Computed values

1. GaInO7Zn4 (space group P6_3/mmc), neutral vacant indium site, In-rich: DFT-r2SCAN formation energy 9.54 eV
2. 2H-aluminium nitride, pair made of a zirconium atom occupying an aluminum lattice site and a zirconium atom occupying an aluminum lattice site: DFT-r2SCAN binding energy (positive if they attract) (Zr_Al(+1) + Zr_Al(+1) → Zr_Al–Zr_Al(+2)) -0.55 eV, binding energy (positive if they attract) (Zr_Al(0) + Zr_Al(+1) → Zr_Al–Zr_Al(+1)) 0.64 eV, binding energy (positive if they attract) (Zr_Al(0) + Zr_Al(0) → Zr_Al–Zr_Al(0)) 1.25 eV, binding energy (positive if they attract) (Zr_Al(-1) + Zr_Al(0) → Zr_Al–Zr_Al(-1)) 1.68 eV, binding energy (positive if they attract) (Zr_Al(-1) + Zr_Al(-1) → Zr_Al–Zr_Al(-2)) 1.40 eV
3. GaN2Sc3 (space group P6_3/mmc): DFT-PBEsol volume 14.0 Å³/atom
4. F7KSc2 (space group Cmmm), interstitial scandium, in the growth regime where the defect forms most readily: r2SCAN with HSE06 band edges (remark: further charges may be stable) formation energy with Fermi level at valence band top (charge +3) -17.96 eV, formation energy with Fermi level at valence band top (charge +2) -11.98 eV, formation energy with Fermi level at valence band top (charge +1) -4.56 eV
5. La3O10Tc2 (space group C2/m): DFT-r2SCAN mean Bader basin volume (La) 17.9 Å³, mean Bader basin volume (Tc) 9.0 Å³, mean Bader basin volume (O) 12.7 Å³
6. MgPo2 (space group Pa-3): r2SCAN+rVV10 mean Bader basin volume (Mg) 7.2 Å³, mean Bader basin volume (Po) 44.4 Å³
7. O9Sr4Ta2 (space group P-3c1): DFT-r2SCAN electron density of states mass 0.62 m_e, effective density of conduction states at 300 K 1.2e+19 per cm³, distance to the next conduction band 0.34 eV, hole mass 22 m_e, hole density of states mass 14 m_e, effective density of valence states at 300 K 1.4e+21 per cm³
8. BiInSe5Sr2 (space group Cmc2_1): r2SCAN+rVV10 shifted to the HSE06 gap calculated onset above band gap 0.52 eV, onset of direct absorption at 10 per μm 2.88 eV, direct absorption at 589 nm 0.27 per μm, efficiency of an ideal solar cell 0.5 μm thick by direct absorption 13.8 %
9. rock salt lanthanum monoxide (space group Fm-3m), under biaxial strain of +3% in the (001) plane: DFT-PBEsol density of states within about 0.2 eV of the Fermi level 0.527 states/eV per atom, mean Fermi velocity 6.741 10⁵ m/s, Drude plasma energy (mean over directions) 6.484 eV, Drude plasma energy (in the basal plane) 6.416 eV, Drude plasma energy (along c) 6.617 eV, resistivity times mean free path, ρλ (mean over directions) 8.843 10⁻¹⁶ Ω m²
10. CaCu2Zn10 (space group Fmmm): DFT-r2SCAN shear modulus 37.3 GPa, Young's modulus 98.1 GPa, Poisson ratio 0.32, density 7.06 g/cm³, hydrostatic bulk modulus 89.0 GPa, universal anisotropy index 0.69
11. CsTi3Bi5 (space group P6/mmm): RPBE, Reuss's bound, as under hydrostatic pressure bulk modulus 13 GPa
12. Sr2Pt3O8 (space group R-3m): DFT-r2SCAN bulk modulus 127 GPa